HSE06+BSE gives HgB2C8N8 [P-3m1] a lowest direct exciton binding energy of 1.952 eV, a first bright exciton energy EX of 5.621 eV and a n_BSE(589 nm) of 1.636.